When monoclinic rubidium potassium magnesium germanide RbK₃Mg₂Ge₂ [Pm] is calculated with r2SCAN + SOC, the r2SCAN band gap with spin-orbit coupling is 0.18 eV.
We ran r2SCAN + SOC on orthorhombic Bi₄O₄Se₃ [Amm2] and found that its r2SCAN band gap with spin-orbit coupling is 0.38 eV.